{"compound": "Na2GeP2", "space_group": "Ibam", "method": "r²SCAN shifted to the HSE06 gap", "calculated onset above band gap [eV]": 0.69, "onset of direct absorption at 10 per μm [eV]": 2.51, "direct absorption at 589 nm [per μm]": 0.63, "efficiency of an ideal solar cell 0.5 μm thick by direct absorption [%]": 13.6}
{"compound": "Ba2AgUO6", "space_group": "C2/m", "method": "r²SCAN shifted to the HSE06 gap", "calculated onset above band gap [eV]": 0.12, "onset of direct absorption at 10 per μm [eV]": 1.89, "efficiency of an ideal solar cell 0.5 μm thick by direct absorption [%]": 21.9}
{"compound": "Rb2Ba6Sb5HO", "space_group": "I4/mcm", "method": "r²SCAN+rVV10 shifted to the HSE06 gap", "calculated onset above band gap [eV]": 0.17, "onset of direct absorption at 10 per μm [eV]": 2.45, "direct absorption at 589 nm [per μm]": 6.4, "efficiency of an ideal solar cell 0.5 μm thick by direct absorption [%]": 24.8}
{"compound": "CuInAt4", "space_group": "I-4", "method": "r²SCAN shifted to the HSE06 gap + spin-orbit coupling", "calculated onset above band gap [eV]": 0.01, "onset of direct absorption at 10 per μm [eV]": 1.95, "direct absorption at 589 nm [per μm]": 16, "efficiency of an ideal solar cell 0.5 μm thick by direct absorption [%]": 30.6}
{"compound": "Rb2ScPu3O12", "space_group": "C2", "method": "r²SCAN shifted to the HSE06 gap", "calculated onset above band gap [eV]": 0.05, "onset of direct absorption at 10 per μm [eV]": 2.48, "direct absorption at 589 nm [per μm]": 0.00, "efficiency of an ideal solar cell 0.5 μm thick by direct absorption [%]": 14.5}
{"compound": "RbCeMgTe3", "space_group": "Cmcm", "method": "r²SCAN+rVV10 shifted to the HSE06 gap", "calculated onset above band gap [eV]": 0.78, "onset of direct absorption at 10 per μm [eV]": 4.07, "direct absorption at 589 nm [per μm]": 0.00, "efficiency of an ideal solar cell 0.5 μm thick by direct absorption [%]": 1.8}
{"compound": "Ba2Cu3ZnF14", "space_group": "C2/c", "method": "r²SCAN shifted to the HSE06 gap", "calculated onset above band gap [eV]": 0.00, "onset of direct absorption at 10 per μm [eV]": 2.03, "efficiency of an ideal solar cell 0.5 μm thick by direct absorption [%]": 14.3}
{"compound": "Tl2Cu2NpS4", "space_group": "C2/m", "method": "r²SCAN shifted to the HSE06 gap", "calculated onset above band gap [eV]": 0.45, "onset of direct absorption at 10 per μm [eV]": 2.11, "direct absorption at 589 nm [per μm]": 9.5, "efficiency of an ideal solar cell 0.5 μm thick by direct absorption [%]": 18.5}
{"compound": "La4Co3MnO12", "space_group": "P-1", "method": "r²SCAN+U shifted to the HSE06 gap", "calculated onset above band gap [eV]": 0.21, "onset of direct absorption at 10 per μm [eV]": 1.41, "direct absorption at 589 nm [per μm]": 24, "efficiency of an ideal solar cell 0.5 μm thick by direct absorption [%]": 26.9}
{"compound": "Li3ZrV2S6", "space_group": "C2/m", "method": "r²SCAN shifted to the HSE06 gap", "calculated onset above band gap [eV]": 0.02, "onset of direct absorption at 10 per μm [eV]": 1.35, "direct absorption at 589 nm [per μm]": 1.2, "efficiency of an ideal solar cell 0.5 μm thick by direct absorption [%]": 29.5}
{"compound": "SrRuTeO6", "space_group": "P312", "method": "r²SCAN shifted to the HSE06 gap", "calculated onset above band gap [eV]": 0.03, "onset of direct absorption at 10 per μm [eV]": 2.01, "efficiency of an ideal solar cell 0.5 μm thick by direct absorption [%]": 21.1}
{"compound": "TiP2Se6", "space_group": "Fdd2", "method": "r²SCAN+rVV10 shifted to the HSE06 gap", "calculated onset above band gap [eV]": 0.02, "onset of direct absorption at 10 per μm [eV]": 2.06, "direct absorption at 589 nm [per μm]": 12, "efficiency of an ideal solar cell 0.5 μm thick by direct absorption [%]": 23.5}